First-principles data

| Formula | Functional | Remark | Phonon entropy at 300 K [k_B per atom] | Energy of zero-point motion [meV per atom] |
|---|---|---|---|---|
| amorphous Si50B45Ti5 oxide | r2SCAN+rVV10 | a learned potential made the glass; the cells have voids | 1.68 | 114 |
| non-crystalline SiH (atomic ratio Si:H = 92:8, mass density 2.414 g cm⁻³) | r2SCAN+rVV10 | a learned potential made the glass | 2.36 | 70.9 |
| non-crystalline silicon-nitrogen (77 at.% Si and 23 at.% N, mass density 2.402 g cm⁻³) | r2SCAN+rVV10 | a learned potential made the glass | 2.01 | 76.4 |
| non-crystalline TaTeOx (Ta:Te = 20:80) | r2SCAN+rVV10 | a learned potential made the glass | 2.80 | 63.5 |
| amorphous Zr59Hf41 oxide | r2SCAN+rVV10 | a learned potential made the glass | 2.33 | 67.8 |
| non-crystalline silicon magnesium oxynitride (Si₀.₆₉Mg₀.₃₁O₀.₆₇₆N₀.₆₇₆) | r2SCAN+rVV10 | a learned potential made the glass | 1.52 | 99.8 |
| non-crystalline silicon aluminum oxynitride (Si₀.₇₆Al₀.₂₄O₁.₄₆₂N₀.₂₇₉) | r2SCAN+rVV10 | a learned potential made the glass | 1.58 | 103 |
| amorphous Ga79Ge21 oxide | r2SCAN+rVV10 | a learned potential made the glass | 2.27 | 73.4 |
| a-Mo–Co (77 at.% Mo and 23 at.% Co) | r2SCAN meta-GGA | a learned potential made the glass; some cells are partly ordered | 3.99 | 31.3 |
| amorphous Sb25Se75 | r2SCAN+rVV10 | - | 5.42 | 22.4 |
| non-crystalline SiNH (atomic ratio Si:N:H = 54:12:34, mass density 2.168 g cm⁻³) | r2SCAN+rVV10 | a learned potential made the glass | 1.61 | 126 |
| non-crystalline Si₃H₂ (mass density 2.170 g cm⁻³) | r2SCAN+rVV10 | a learned potential made the glass | 1.76 | 122 |